Calculated properties

DFT (r2SCAN) gives YMg4 (space group I4/m) an absorption of a small sphere in water (400 to 700 nm) of 16 μm²/μm³ and an absorption of a small sphere in water (700 to 1350 nm) of 4.4 μm²/μm³.